Computed values

C3H5AuClN (P21/m), at 4 GPa; r2SCAN+D3(BJ); electron effective mass: 1.69 electron masses
Ce3Ir2Cu2Si4 (Immm); r²SCAN; states at the Fermi level per eV per atom of its element (Ce 5d): 0.71; states at the Fermi level per eV per atom of its element (Ce 4f): 1.38; states at the Fermi level per eV per atom of its element (Ir 5d): 0.19; states at the Fermi level per eV per atom of its element (Cu 3d): 0.10; states at the Fermi level per eV per atom of its element (Si 3p): 0.20
Co2FeF6 (C2/m, no. 12); r2SCAN+U; elastic constant (C46): -9.2 GPa
Ru5Si3 (Pbam), (010) surface, ending in half a plane of RuSi over Ru; r²SCAN; work function: 4.64 eV
Al4N3P (Cm); AM05 (remark: doubtful: it includes the strain energy of another functional's geometry); formation energy: -0.97 eV per atom
BaAg2Se2 (I4/mmm, no. 139); r2SCAN+rVV10; hole mass (in the ab plane): 1.2 m_e; hole mass (along c): 0.61 m_e
Tl2CeAcSe4 (P2/m); r2SCAN+rVV10 shifted to the HSE06 gap; calculated onset above band gap: 1.45 eV; onset of direct absorption at 10 per μm: 4.30 eV; direct absorption at 589 nm: 0.00 per μm; efficiency of an ideal solar cell 0.5 μm thick by direct absorption: 3.7 %
Ba2ZrTe4 (P2_1/m, no. 11); r2SCAN+rVV10; distance to the next valence band: 0.05 eV
TaMoIr6 (P-6m2, no. 187); r²SCAN; states at the Fermi level: 0.44 per eV per atom
I-42m Cu2WS4(001) on I-42m NiSi3P4(100); r2SCAN+rVV10 with HSE06 band edges; valence offset (film less substrate): -0.82 eV; conduction offset (film less substrate): 0.57 eV
Sr2GaGeP (P2_1/m, no. 11); r2SCAN+rVV10; energy above hull: 47 meV/atom; cohesive energy: 3.78 eV/atom; density: 4.12 g/cm³
UCo4Al (F-43m); MACE-MPA-0 (machine-learned potential); bulk modulus: 169 GPa